Simulation summary

r²SCAN predicts that tetragonal AgCuSn₂Sr (I4̄m2, no. 119) has a N(EF) with SOC of 0.32 per eV per atom.

r²SCAN predicts that tetragonal CoGe₃Pt₄Y₂ (P4̄m2, no. 115) has a N(EF) with SOC of 0.53 per eV per atom.

r²SCAN predicts that rhombohedral IrLa₂Rh₃ (R3̄m, no. 166) has a N(EF) with SOC of 0.42 per eV per atom and an E_coh (SOC) of 5.72 eV/atom.

r²SCAN predicts that monoclinic GeSc₆Te₅ (C2/m, no. 12) has a N(EF) with SOC of 0.64 per eV per atom.

r2SCAN+rVV10 gives tetragonal Ag₂HgSnTe₄ (I4̄2m, no. 121) a N(EF) with SOC of 0.007 per eV per atom.

r²SCAN gives monoclinic IrRhZr₂ (Pm, no. 6) a N(EF) with SOC of 0.61 per eV per atom and an E_coh (SOC) of 6.60 eV/atom.

r²SCAN predicts that tetragonal AgNiPt₆ (P4/mmm, no. 123) has a N(EF) with SOC of 0.85 per eV per atom.

r²SCAN predicts that monoclinic Au₆PdZn₂ (C2/m, no. 12) has a N(EF) with SOC of 0.26 per eV per atom.

r²SCAN gives hexagonal Ag₅Mg₃Sn (P6₃/mcm, no. 193) a N(EF) with SOC of 0.24 per eV per atom.

r²SCAN gives Au3In2Ga2 (C2/m) a N(EF) with SOC of 0.32 per eV per atom.

r2SCAN+rVV10 predicts that rhombohedral ScTe₈Zr₄ (R3̄m, no. 166) has a N(EF) with SOC of 0.47 per eV per atom.

r²SCAN gives SrRuIrB2 (I-4m2) a N(EF) with SOC of 0.31 per eV per atom.

r²SCAN gives Ta2V3Al (R-3m) a N(EF) with SOC of 0.96 per eV per atom and an E_coh (SOC) of 5.59 eV/atom.

r²SCAN predicts that orthorhombic Ru₆Sc₅W (Cmmm, no. 65) has a N(EF) with SOC of 0.43 per eV per atom and an E_coh (SOC) of 5.91 eV/atom.

r²SCAN gives Ti2Au6Zn (C2/m) a N(EF) with SOC of 0.42 per eV per atom.

r²SCAN predicts that Ta2Ru6C (Fm-3m) has a N(EF) with SOC of 0.47 per eV per atom and an E_coh (SOC) of 6.90 eV/atom.